Sr2Pt4CuP3 in P-4m2 by r2SCAN -> CIELAB lightness 74, a* -1, color parameter b* 2, C* (CIELAB color) 2
calcium nickel boride (Ca3Ni7B2) in R-3m, rhombohedral by r2SCAN -> CIELAB lightness 79, a* 0.00, color parameter b* 7, C* (CIELAB color) 7
intermetallic SrPt5 in P6/mmm, hexagonal by r2SCAN -> CIELAB lightness 84, a* -2, color parameter b* 2, C* (CIELAB color) 3
intermetallic La5Cu2Ga5 in C2/m, monoclinic by r2SCAN -> CIELAB lightness 78, a* 1, color parameter b* 2, C* (CIELAB color) 2
intermetallic Y2Ir3AuGa4 in P-4m2, tetragonal by r2SCAN -> CIELAB lightness 77, a* 3, color parameter b* -3, C* (CIELAB color) 4
silver gold silicide (Ag2Au8Si) in Imm2, orthorhombic by r2SCAN -> CIELAB lightness 87, a* 0.00, color parameter b* 13, C* (CIELAB color) 13
Y6MgSe8 in Fm-3m by r2SCAN+rVV10 -> CIELAB lightness 37, a* 25, color parameter b* 2, C* (CIELAB color) 25
La2MnAgN in P4/mmm by r2SCAN -> CIELAB lightness 74, a* 0.00, color parameter b* 6, C* (CIELAB color) 6
intermetallic Y3Pt3InSn2 in Amm2, orthorhombic by r2SCAN -> CIELAB lightness 75, a* 3, color parameter b* 1, C* (CIELAB color) 3
rubidium lanthanum niobium oxide (Rb2LaNb2O7) in Cmcm, orthorhombic by r2SCAN -> CIELAB lightness 34, a* -1, color parameter b* -9, C* (CIELAB color) 9
Y3SbTe2 in Immm, orthorhombic by r2SCAN+rVV10 -> CIELAB lightness 54, a* -3, color parameter b* -8, C* (CIELAB color) 9
intermetallic LaMg6Ag2 in P4/mmm, tetragonal by r2SCAN -> CIELAB lightness 90, a* -1, color parameter b* -3, C* (CIELAB color) 3
Sc4P3Te in P6_3/mmc, hexagonal by r2SCAN -> CIELAB lightness 68, a* -2, color parameter b* -4, C* (CIELAB color) 4
Ta2WSe6 in C2/m by r2SCAN+rVV10 -> CIELAB lightness 69, a* -5, color parameter b* 3, C* (CIELAB color) 6
Ti2Rh9Sn in P4/mmm by r2SCAN -> CIELAB lightness 84, a* 1, color parameter b* -1, C* (CIELAB color) 2
Ni2Y2B2CN in P4mm, tetragonal by r2SCAN -> CIELAB lightness 71, a* 1, color parameter b* 0.00, C* (CIELAB color) 1